{"compound": "trigonal HfBO", "space_group": "P3̄m1, no. 164", "method": "r2SCAN+rVV10", "conventional cell volume [Å³]": 70.62, "number of atoms in the cell": 6}
{"compound": "hexagonal Nd₂AuZnSi₂ (neodymium gold zinc silicide)", "space_group": "P6̄m2, no. 187", "method": "HSE03", "remark": "doubtful: the cell isn't fully relaxed", "cell volume [Å³]": 138.5, "number of atoms in the cell": 6}
{"compound": "orthorhombic Mg₃CdF₈ (magnesium cadmium fluoride)", "space_group": "Pmmm, no. 47", "method": "SevenNet-l3i5+D3(BJ) (machine-learned potential)", "unit cell volume [Å³]": 148.2, "number of atoms in the cell": 12}
{"compound": "orthorhombic ThWB₄ (thorium tungsten boride)", "space_group": "Cmmm, no. 65", "method": "r²SCAN", "cell volume V [Å³]": 272.8, "number of atoms in the cell": 24}
{"compound": "orthorhombic Cs₂S₃ (cesium sulfide)", "space_group": "Cmc2₁, no. 36", "method": "SevenNet-l3i5+D3(BJ) (machine-learned potential)", "unit cell volume (Z = 4) [Å³]": 680.2}
{"compound": "Ag3In2", "space_group": "P-3m1", "method": "r²SCAN", "cell volume V (5 atoms) [Å³]": 105.5}
{"compound": "rhombohedral TiCrC (titanium chromium carbide)", "space_group": "R3m, no. 160", "method": "r²SCAN", "unit cell volume (hexagonal axes, Z = 12) [Å³]": 412.8}
{"compound": "K2NiF4-type Rb2MgF4", "space_group": "I4/mmm", "method": "r2SCAN+D3(BJ)", "cell volume V (14 atoms) [Å³]": 221.8, "volume per atom [Å³]": 15.84}